Calculated properties

We ran r2SCAN on CdIn2GeAs4 (I-42m) and found that its density is 5.52 g/cm3, its signed distance to the hull of all other phases (positive above) is 6 meV atom⁻¹ and its atomisation energy per atom is 2.92 eV per atom. When bcc Na(111) deposited on cubic CdF<sub>2</sub>(111) is calculated with r²SCAN+rVV10 (remark: this method failed a lab check: work of separation), the work of separation (WoS) is 2.62 J m-2. We ran r²SCAN+rVV10 on Ba2CrSe4 (Pnma) and found that its distance to the convex hull is 69 meV atom⁻¹, its atomisation energy per atom is 4.33 eV per atom and its density is 5.21 g/cm3. When C on N's site next to Li on Ga's site in wurtzite GaN (P63mc) is calculated with HSE06 (remark: C_N–Li_Ga(+3) can rearrange into a lower defect; C_N–Li_Ga can rearrange into a lower defect), the transition level ε(3+/+) measured from the VBM is 1.43 eV and the transition level ε(3+/+) measured down from the CBM is 1.77 eV. When Imma Zn2SnO4(001) [spinel (100)] on P63cm YInO3(10-10) is calculated with r²SCAN+rVV10 with HSE06 band edges, the VBO (Zn<sub>2</sub>SnO<sub>4</sub> relative to YInO<sub>3</sub>) is 0.10 eV and the CBO (Zn<sub>2</sub>SnO<sub>4</sub> relative to YInO<sub>3</sub>) is -0.66 eV. We ran LDA on MnO<sub>3</sub>Cl (Cmc2<sub>1</sub>, #36) (P = 4 GPa) and found that its computed minimum direct band gap is 1.387 eV. We ran r²SCAN+U on the rubidium potassium neptunium fluoride Rb<sub>2</sub>KNpF<sub>8</sub> (I-4m2, #119) and found that its rubidium 4p occupation number per atom is 6.0, its mean energy of the filled rubidium 4p states measured from the valence band edge is -7.49 eV, its potassium 3p occupation number per atom is 6.0, its mean energy of the filled potassium 3p states measured from the valence band edge is -10.34 eV, its neptunium 6d occupation number per atom is 1.2 and its mean energy of the filled neptunium 6d states measured from the valence band edge is -3.47 eV. We ran r²SCAN+rVV10 with HSE06 band edges on a V<sub>Te</sub> center in ordered Mg<sub>0.25</sub>Cd<sub>0.75</sub>Te (P-43m, #215) (Δμ at the growth limit of lowest defect ΔH<sub>f</sub>) (remark: further charges may be stable) and found that its defect formation energy at mid-gap is 2.08 eV. We ran r²SCAN+U on the magnesium cobalt gallium oxide MgCoGaO<sub>4</sub> (P4<sub>1</sub>22, #91) and found that its magnitude of the Co quadrupole coupling constant is 6.98 MHz, its highest ν<sub>NQR</sub>(Co) is 1.41 MHz, its EFG V<sub>zz</sub> (Ga) is -2.41 ×10²¹ V/m², its (V<sub>xx</sub> − V<sub>yy</sub>)/V<sub>zz</sub> at the Ga site is 0.89, its magnitude of the Ga quadrupole coupling constant is 9.97 MHz and its highest ν<sub>NQR</sub>(Ga) is 5.60 MHz. When clinopyroxene ZnSiO<sub>3</sub> is calculated with r2SCAN (remark: without LO-TO splitting), the highest Γ-point phonon frequency is 1067 cm^-1. When AlRbAsH (P3m1, #156) is calculated with PBEsol, the modulus of rigidity (Hill average) is 21.89 GPa, the Hill-averaged Young's modulus is 54.31 GPa, the elastic tensor component C<sub>11</sub> is 86.51 GPa, the elastic tensor component C<sub>12</sub> is 26.01 GPa and the elastic tensor component C<sub>13</sub> is 17.87 GPa. When the (100) surface of NiTaO4 (I41md) (9.8 Å film) is calculated with r²SCAN+rVV10, the surface ionisation energy is 7.29 eV. We ran DSH on KH<sub>2</sub>SI (Pmma, #51) and found that its computed minimum direct band gap is 6.802 eV. We ran r2SCAN on GeSiC (P3m1, #156) (-2% strain applied along the [0001] axis) and found that its lowest zone-centre optic mode frequency (negative when imaginary) is 90.32 cm^-1. We ran r2SCAN on the magnesium chromium hydride Mg<sub>3</sub>CrH<sub>7</sub> (Cmcm, #63) and found that its Cr 3d projected DOS at the Fermi level (states/eV per Cr atom) is 0.49 and its H 1s projected DOS at the Fermi level (states/eV per H atom) is 0.002. When the copper indium fluoride CuIn<sub>2</sub>F<sub>8</sub> (C2/m, #12) is calculated with r2SCAN, the distance to the convex hull is 31 meV atom⁻¹, the atomisation energy per atom is 3.94 eV per atom and the density is 5.33 g/cm3.